| crystal | symmetry | method | density of states at the Fermi level [per eV per atom] |
|---|---|---|---|
| Ti4FeIr | P4/mmm | DFT-r2SCAN | 0.70 |
| Sr3Ni2Ge3 | Cmcm | DFT-r2SCAN | 0.72 |